First-principles data

| formula | symmetry | case | functional | remark | result | expt. |
|---|---|---|---|---|---|---|
| monoclinic C<sub>6</sub>H<sub>4</sub>Ag<sub>2</sub>N<sub>4</sub> | P2<sub>1</sub>/c, No. 14 | - | r2SCAN+rVV10 | - | mean Bader basin volume (Ag) 22.1 Å³; mean Bader basin volume (C) 9.9 Å³; mean Bader basin volume (N) 11.5 Å³; mean Bader basin volume (H) 5.9 Å³ | - |
| NbB<sub>2</sub> on top of GaN (0001) | - | - | r2SCAN with HSE06 band edges | this method failed its lab check | electron barrier 1.88 eV; hole barrier 1.28 eV | - |
| cubic Co<sub>2</sub>FeMn | Fm-3m, No. 225 | (110) face, slab: large | RPBE | - | adsorption energy of O by RPBE -0.644 eV | - |
| orthorhombic GeMn<sub>2</sub>Se<sub>4</sub> | Cmmm, No. 65 | - | MACE-MPA-0 (machine-learned potential) | not the ground state | lowest optical phonon at the zone centre (negative if imaginary) 61.19 cm⁻¹ | - |
| tetragonal AcO<sub>7</sub>Rb<sub>2</sub>Ta<sub>2</sub> | I4/mmm, No. 139 | - | r²SCAN | - | states at Fermi level with spin-orbit coupling 0.09 per eV per atom | - |
| amorphous Sb24Ge21Si13Te42 | - | - | HSE | a learned potential made the glass | computed gap without tail states 1.369 eV | - |
| TiMn<sub>2</sub> on top of 4H-SiC (0001) | - | - | r2SCAN with HSE06 band edges | this method failed its lab check | electron barrier 1.50 eV; hole barrier 1.63 eV | - |
| cubic AlIr<sub>2</sub>Sc | Fm-3m, No. 225 | - | r²SCAN | - | volume 15.0 Å³ per atom | - |
| monoclinic O<sub>6</sub>Se<sub>2</sub>SrZn | P2<sub>1</sub>/c, No. 14 | - | r²SCAN | - | hole mass (at 21° from [10−1]) 6.8 m_e; hole mass (along b) 7.0 m_e; hole mass (at 22° from [101]) 9.8 m_e | - |
| rhombohedral F<sub>3</sub>Ti | R-3c, No. 167 | - | GGA-PBEsol | - | net magnetic moment 0.25 μB per atom | - |
| rhombohedral Dy<sub>3</sub>K<sub>3</sub>PaS<sub>8</sub> | R-3m, No. 166 | - | HSE | 4f levels left out | computed band gap 1.84 eV | - |
| rock-salt NaI (100) grown on trigonal Te (10-10) | - | - | r2SCAN+rVV10 | - | work of separation 0.218 J/m²; shortest distance across 3.41 Å; interface dipole -0.0520 eV | - |
| orthorhombic Gd<sub>3</sub>Pt | Pnma, No. 62 | recoil-free γ-ray resonance absorption by gadolinium-155 | r²SCAN | - | mean isomer shift against a source in SmPd3 0.09 mm/s | - |
| KAtO3 | R3m | - | r²SCAN | - | energy above hull 0.0 meV/atom; density 5.87 g/cm³; formation energy with spin-orbit coupling -0.870 eV/atom | - |
| tetragonal NiSi<sub>3</sub>P<sub>4</sub> (102) grown on cubic BeSe (110) | - | - | r2SCAN+rVV10 | - | work of separation 1.31 J/m²; shortest distance across 2.13 Å; interface dipole 0.845 eV | - |
| UPtGa | P-62m | - | PBEsol+SOC | - | net magnetic moment 0.56 μB per atom | saturation moment per atom 0.4 μB (Fe2P type, polycrystal, 4.2 K, spontaneous moment) |
| tetragonal Ag<sub>2</sub>BaBi<sub>2</sub> | I4/mmm, No. 139 | - | r2SCAN+rVV10 | - | mean interband ε2 from 800 to 2500 nm 19 | - |
| LaYZn2As2O2 | P4mm | at 300 K | r²SCAN | - | lattice thermal conductivity 4.8 W/(m K); isotopically pure lattice thermal conductivity 4.9 W/(m K); lattice thermal conductivity in 100 nm grains 3.5 W/(m K); lattice thermal diffusivity 2.3 mm²/s; isochoric heat capacity 2.06 MJ/(m³ K); heat capacity weighted anharmonic linewidth percent of frequency 2.2 | - |
| rhombohedral Br<sub>6</sub>Na<sub>2</sub>Re | R-3, No. 148 | - | r2SCAN+rVV10 | - | formation energy -1.04 eV per atom | - |
| trigonal In<sub>2</sub>Sn<sub>2</sub>Sr | P-3m1, No. 164 | - | r²SCAN | - | elastic constant (C11) 67.2 GPa; elastic constant (C12) 35.8 GPa; elastic constant (C13) 21.9 GPa; elastic constant (C33) 55.0 GPa; elastic constant (C44) 2.2 GPa; elastic constant (C14) -3.1 GPa | - |
| Cu2HgGeTe2Se2 | C2 | Sb on Ge's site | r2SCAN+rVV10 with HSE06 band edges | - | transition level above valence band (+1/0) 0.42 eV; transition level below conduction band (+1/0) 0.00 eV | - |
| tetragonal La<sub>3</sub>MoN<sub>5</sub> | I4/mcm, No. 140 | - | r²SCAN | - | computed band gap 1.00 eV | - |
| monoclinic AsCeNpO | P2<sub>1</sub>, No. 4 | - | r2SCAN+rVV10 | - | net magnetic moment 1.47 μB per atom | - |
| tetragonal In<sub>2</sub>Se<sub>4</sub>Zn | I-4, No. 82 | - | HSE | - | computed least direct gap 1.94 eV | smallest direct gap 1.82 eV (thiogallate, 300 K, optical) |